Computed values

- beryllium phosphide (Be3P2) [Ia-3]: DFT (r2SCAN) volume of the conventional unit cell 1059 Å³, number of formula units Z 16
- In2SbBr [P-6m2]: PBE+D3(BJ) cell volume V 326.4 Å³, number of atoms in the cell 8